PBEsol run on BaV2O6·H2O (P2_12_12_1, no. 19) finished: cell volume = 647.0 Å³, number of atoms in the cell = 48
vdW-DF3-opt2 run on BiCaSe3 (C2/m, no. 12) finished: cell volume V (Z = 4) = 614.9 Å³
r2SCAN run on Co3NaGeO8 (R-3m, no. 166) finished: unit cell volume (hexagonal axes, Z = 3) = 457.5 Å³
PET-MAD-S 1.6 (machine-learned potential) run on Ta2LiNaTe4 (C2/m, no. 12) finished: volume of the unit cell = 385.4 Å³, number of formula units Z = 2
r2SCAN run on Al6Ni4CoIr (I4mm, no. 107) finished: cell volume V (24 atoms) = 288.2 Å³
OFR2 run on Zn6S5Se (P3m1, no. 156) finished: cell volume = 237.4 Å³, number of formula units Z = 1
rSCAN run on TiAuAl (P-6m2) finished: cell volume V = 49.51 Å³, number of formula units Z = 1
r2SCAN+rVV10 run on UAgKS3 (Cmcm, no. 63) finished: unit cell volume = 589.7 Å³, number of atoms in the cell = 24
BEEF-vdW run on Ga5CoNb (P4/mmm, no. 123) finished: cell volume (7 atoms) = 111.6 Å³
r2SCAN run on ZrPa2Sr3N6 (C2/m, no. 12) finished: cell volume (24 atoms) = 383.5 Å³
r2SCAN run on PbSb2F12 (Pa-3) finished: volume of the unit cell (Z = 4) = 861.6 Å³, volume per atom = 14.36 Å³
revPBE run on NbP (I4_1md, no. 109) finished: volume of the conventional unit cell = 129.3 Å³, number of atoms in the cell = 8
PET-OMAD-S+D3(BJ) (machine-learned potential) run on ZnMgSe2 (P6_3mc, no. 186) finished: unit cell volume = 187.4 Å³, number of atoms in the cell = 8
r2SCAN run on CsHf2N3 (R3m) finished: unit cell volume (hexagonal axes, 18 atoms) = 276.5 Å³
PBEsol run on ThCr2Si2-type Co2BaAs2 (I4/mmm, no. 139) finished: volume of the unit cell = 187.8 Å³, number of formula units Z = 2
r2SCAN run on CuGaS2 (Ama2) finished: unit cell volume = 597.7 Å³, number of atoms in the cell = 32, volume per atom = 18.68 Å³
PBEsol+D3 run on NaCl-type BaSe finished: volume of the unit cell (8 atoms) = 276.9 Å³, volume per atom = 34.62 Å³
r2SCAN+rVV10 run on C8H10Br2N6O2Zn (P-1, no. 2) finished: volume of the unit cell (Z = 2) = 636.3 Å³, volume per atom = 10.97 Å³
PET-OMat-S (machine-learned potential) run on Zn8S4Te3Se (P3m1, no. 156) finished: conventional cell volume = 384.6 Å³, number of formula units Z = 1, volume per atom = 24.04 Å³
PBEsol run on Sn3Pd2RhY2La (Amm2, no. 38) finished: unit cell volume (Z = 2) = 388.2 Å³
PBEsol run on AlCoTi (P6_3/mmc, no. 194) finished: volume of the conventional unit cell = 159.5 Å³, number of formula units Z = 4, volume per atom = 13.29 Å³
r2SCAN run on PuNpNa2N4 (P2/m, no. 10) finished: unit cell volume (8 atoms) = 117.9 Å³
r2SCAN run on Ni5SrSi3 (Cmcm, no. 63) finished: unit cell volume = 504.7 Å³, number of atoms in the cell = 36
r2SCAN+rVV10 run on RePbO4Cl (Cm, no. 8) finished: unit-cell volume = 245.3 Å³, number of formula units Z = 2
PBEsol run on SnPbO3 (R-3, no. 148) finished: cell volume V (hexagonal axes, 30 atoms) = 494.3 Å³
PBEsol run on AlGaSTe2 (Cc, no. 9) finished: volume of the unit cell (20 atoms) = 563.8 Å³
r2SCAN run on Rh4Ca3P4 (Immm, no. 71) finished: cell volume (22 atoms) = 381.3 Å³, volume per atom = 17.33 Å³
PBEsol run on CaMgPt2Al (I-4m2) finished: unit-cell volume (10 atoms) = 192.0 Å³
PBEsol+D3(BJ) run on LaNaS2 (R-3m, no. 166) finished: unit cell volume (hexagonal axes, Z = 3) = 282.6 Å³, volume per atom = 23.55 Å³
PET-OMAD-S (machine-learned potential) run on Bi2K3Cs3 (P3m1, no. 156) finished: cell volume V = 394.5 Å³, number of formula units Z = 1
SCAN run on TcRuO4 (P-42_1m, no. 113) finished: cell volume (12 atoms) = 128.9 Å³
r2SCAN run on TiCuAg (P3m1, no. 156) finished: unit-cell volume = 46.09 Å³, number of formula units Z = 1, volume per atom = 15.36 Å³